crystal	symmetry	theory	result
Sc2Co5InB2	P4/mbm	DFT (r2SCAN)	⟨V_Bader⟩(Sc) 9.8 Å³; ⟨V_Bader⟩(Co) 12.9 Å³; ⟨V_Bader⟩(In) 16.8 Å³; ⟨V_Bader⟩(B) 8.5 Å³
La2ON	P-3m1	DFT (r2SCAN)	⟨V_Bader⟩(La) 20.8 Å³; ⟨V_Bader⟩(O) 13.9 Å³; ⟨V_Bader⟩(N) 15.0 Å³
Rb3Mn2H9	R-3c	DFT (r2SCAN)	⟨V_Bader⟩(Rb) 29.1 Å³; ⟨V_Bader⟩(Mn) 12.5 Å³; ⟨V_Bader⟩(H) 12.6 Å³
TlGd(CO3)2	C2/c	DFT (r2SCAN)	⟨V_Bader⟩(Tl) 28.3 Å³; ⟨V_Bader⟩(Gd) 14.3 Å³; ⟨V_Bader⟩(C) 3.1 Å³; ⟨V_Bader⟩(O) 15.0 Å³
Mo2Ni5Ir2	P-1	DFT (r2SCAN)	⟨V_Bader⟩(Mo) 12.7 Å³; ⟨V_Bader⟩(Ni) 10.8 Å³; ⟨V_Bader⟩(Ir) 16.3 Å³
Tl3Sc2US6	C2/m	DFT (r2SCAN)	⟨V_Bader⟩(Tl) 29.2 Å³; ⟨V_Bader⟩(Sc) 10.5 Å³; ⟨V_Bader⟩(U) 20.6 Å³; ⟨V_Bader⟩(S) 28.0 Å³
cobaltous chromate (CoCrO4)	Pnma	r2SCAN+U	⟨V_Bader⟩(Co) 9.3 Å³; ⟨V_Bader⟩(Cr) 7.0 Å³; ⟨V_Bader⟩(O) 14.6 Å³
CrFeCoGe	Imm2	DFT (r2SCAN)	⟨V_Bader⟩(Cr) 9.9 Å³; ⟨V_Bader⟩(Fe) 11.6 Å³; ⟨V_Bader⟩(Co) 11.8 Å³; ⟨V_Bader⟩(Ge) 13.8 Å³
Ba2Zn2Sb3	C2/m	r2SCAN+rVV10	⟨V_Bader⟩(Ba) 28.7 Å³; ⟨V_Bader⟩(Zn) 18.8 Å³; ⟨V_Bader⟩(Sb) 41.3 Å³
CdPtUO6	P-31c	DFT (r2SCAN)	⟨V_Bader⟩(Cd) 14.5 Å³; ⟨V_Bader⟩(Pt) 12.6 Å³; ⟨V_Bader⟩(U) 14.3 Å³; ⟨V_Bader⟩(O) 13.2 Å³
AcRh2Sn	R-3m	DFT (r2SCAN)	⟨V_Bader⟩(Ac) 25.6 Å³; ⟨V_Bader⟩(Rh) 22.1 Å³; ⟨V_Bader⟩(Sn) 21.9 Å³
Ba2MnTiS6	R-3m	DFT (r2SCAN)	⟨V_Bader⟩(Ba) 26.0 Å³; ⟨V_Bader⟩(Mn) 9.0 Å³; ⟨V_Bader⟩(Ti) 8.8 Å³; ⟨V_Bader⟩(S) 25.8 Å³
Rb2Ag(CO3)2	C2/m	DFT (r2SCAN)	⟨V_Bader⟩(Rb) 25.8 Å³; ⟨V_Bader⟩(Ag) 19.5 Å³; ⟨V_Bader⟩(C) 3.2 Å³; ⟨V_Bader⟩(O) 16.0 Å³
Cs2CeUSe6	Fm-3m	r2SCAN+rVV10	⟨V_Bader⟩(Cs) 37.2 Å³; ⟨V_Bader⟩(Ce) 19.6 Å³; ⟨V_Bader⟩(U) 18.6 Å³; ⟨V_Bader⟩(Se) 36.2 Å³
Co21Al2B6	Fm-3m	DFT (r2SCAN)	⟨V_Bader⟩(Co) 10.7 Å³; ⟨V_Bader⟩(Al) 5.6 Å³; ⟨V_Bader⟩(B) 7.3 Å³
EuAu2GaAl	P4/nmm	DFT (r2SCAN)	⟨V_Bader⟩(Eu) 20.0 Å³; ⟨V_Bader⟩(Au) 28.9 Å³; ⟨V_Bader⟩(Ga) 15.9 Å³; ⟨V_Bader⟩(Al) 9.2 Å³